Calculated properties

r2SCAN+U run on Zn2MnTaO6 (P1) finished: spontaneous polarisation = 55.0 μC/cm², switching barrier upper bound = 8.1 meV/atom
DFT (r2SCAN) run on Zr2Cu (I4/mcm) finished: interband ε2 (3 eV) = 12, interband ε2 (5 eV) = 7.0
r2SCAN+U run on CuMgPt2O6 (Cmmm) finished: largest spin moment within a sphere = 0.60 μB
DFT (r2SCAN) run on BaPtSn4 (Cmcm, No. 63) finished: unscreened plasma energy of free electrons = 4.54 eV, least unscreened plasma energy over polarisations = 4.31 eV, lowest plasmon = 12.21 eV, plasmonic quality −ε1/ε2 at 633 nm = 0.51, sunlight absorbed by an opaque piece = 33 %, daylight through a 10 nm film = 23 %
PBEsol+DMFT run on Mn2IrO4 (Cmmm, No. 65) finished: largest lasting moment of a d shell in the paramagnet = 4.721 μB, largest instantaneous moment of a d shell = 4.753 μB
r2SCAN+rVV10+SOC run on NbV2C2 (R-3m, No. 166) finished: energy of formation = -0.62 eV/atom
DFT (r2SCAN) run on MgPt2Al (P4/mmm, No. 123) (remark: metallic, and in good metals electrons carry most of the heat) finished: electronic thermal conductivity by Wiedemann Franz at 300 K = 170 W/(m K), bulk over shear modulus = 2.16, longitudinal sound speed = 4.60 km/s, transverse sound speed = 2.46 km/s, mean sound speed = 2.75 km/s, Debye temperature = 332 K, minimum lattice thermal conductivity = 0.87 W/(m K)
r2SCAN+rVV10 run on NaSrInCl6 (P-31c) finished: electron density of states mass = 0.78 m_e, effective density of conduction states at 300 K = 1.7e+19 per cm³, distance to the next conduction band = 0.31 eV, hole mass = 3.7 m_e, hole density of states mass = 7.2 m_e, effective density of valence states at 300 K = 4.8e+20 per cm³
r2SCAN+rVV10 run on tetragonal Sn(100) on a tetragonal MgAs4(101) substrate (remark: this method failed a lab check: work of separation) finished: work of separation = 0.73 J/m²
r2SCAN with HSE06 band edges run on ScNbO4 (Pnc2, No. 30), Nb interstitial (Nb(i)) finished: unpaired electrons (charge +5) = 0.00, unpaired electrons (charge +4) = 1, unpaired electrons (charge +3) = 0.00, unpaired electrons (charge 0) = 1, unpaired electrons (charge -1) = 0.00
r2SCAN+rVV10 run on P-3m1 Rb2PtC2(10-10) on F-43m InP(100) finished: work of separation = 0.392 J/m², shortest distance across = 2.62 Å, interface dipole = -1.97 eV
r2SCAN shifted to the HSE06 gap run on LiPbNpO5 (C2/c, No. 15) finished: refractive index at long wavelengths = 2.14, electronic permittivity = 4.56, refractive index at 589 nm = 2.22, birefringence at long wavelengths = 0.169, birefringence at 589 nm = 0.166, Abbe number = 16
DFT (r2SCAN) run on Mg3Cd4S7 (P63, No. 173) finished: density = 3.68 g/cm³, energy above competing phases = 9 meV/atom, cohesive energy = 3.31 eV/atom
hybrid DFT (HSE06) run on HfZrO (P3m1, No. 156) finished: volume = 15.6 Å³/atom
DFT (r2SCAN) run on HfNiPt6 (P4/mmm, No. 123) finished: field gradient's asymmetry (Hf) = 0.00, field gradient Vzz (Ni) = -9.53 ×10²¹ V/m², field gradient's asymmetry (Ni) = 0.00
DFT (r2SCAN) run on IrSbS0.25Te0.75 (P213), random alloy finished: energy of formation = -0.47 eV/atom